Simulation summary

When CuCrHfS4 (Cm) is calculated with r²SCAN, the average volume of copper atoms by Bader partitioning is 14.2 Å³, the average volume of chromium atoms by Bader partitioning is 9.8 Å³, the average volume of hafnium atoms by Bader partitioning is 12.0 Å³ and the average volume of sulfur atoms by Bader partitioning is 25.2 Å³.
When Al$_{6}$IrCa (P4/mmm) is calculated with r²SCAN, the average volume of calcium atoms by Bader partitioning is 14.9 Å³ and the average volume of iridium atoms by Bader partitioning is 39.8 Å³.
When CrFeMnSe$_{4}$ (P4$_{1}$22) is calculated with r²SCAN, the average volume of manganese atoms by Bader partitioning is 14.9 Å³, the average volume of iron atoms by Bader partitioning is 11.2 Å³, the average volume of chromium atoms by Bader partitioning is 10.9 Å³ and the average volume of selenium atoms by Bader partitioning is 28.4 Å³.
When iron orthovanadate-II is calculated with r2SCAN+U, the average volume of iron atoms by Bader partitioning is 7.6 Å³, the average volume of vanadium atoms by Bader partitioning is 7.6 Å³ and the average volume of oxygen atoms by Bader partitioning is 14.1 Å³.
When Sc2MgPd4In (P4/mmm) is calculated with r²SCAN, the average volume of scandium atoms by Bader partitioning is 10.5 Å³, the average volume of magnesium atoms by Bader partitioning is 5.7 Å³, the average volume of palladium atoms by Bader partitioning is 23.2 Å³ and the average volume of indium atoms by Bader partitioning is 17.7 Å³.
We ran r²SCAN on GaMnTi$_{2}$ (P4/mmm) and found that its average volume of titanium atoms by Bader partitioning is 10.6 Å³, its average volume of manganese atoms by Bader partitioning is 16.7 Å³ and its average volume of gallium atoms by Bader partitioning is 19.1 Å³.
We ran r²SCAN on ZnPtCoTi (F$\bar{4}$3m) and found that its average volume of titanium atoms by Bader partitioning is 9.2 Å³, its average volume of cobalt atoms by Bader partitioning is 13.2 Å³, its average volume of platinum atoms by Bader partitioning is 21.2 Å³ and its average volume of zinc atoms by Bader partitioning is 11.4 Å³.
When ordered MgIn$_{0.8}$Ga$_{0.2}$ (P4/mmm) is calculated with r²SCAN, the average volume of magnesium atoms by Bader partitioning is 7.9 Å³, the average volume of indium atoms by Bader partitioning is 36.5 Å³ and the average volume of gallium atoms by Bader partitioning is 33.2 Å³.